Mg2HgSe3 (space group Cc, No. 9); AMSET without the carriers' screening of phonons (r2SCAN's bands fitted to HSE06's, with spin-orbit coupling); p-type carrier mobility at 600 K computed with AMSET 3 cm²/(V s); peak thermoelectric power factor (PF) for holes calculated with AMSET at 600 K 4.8 μW/(cm K²); S (AMSET, p = 10¹⁹ cm⁻³, T = 600 K) 467 μV K⁻¹; peak p-type ZT at 600 K with an assumed lattice thermal conductivity 0.25; hole mobility μh at 600 K along the second-highest-mobility axis (AMSET) 3 cm²/(V s); 1/τ_POP (holes, pure crystal, 600 K) 390.8 per ps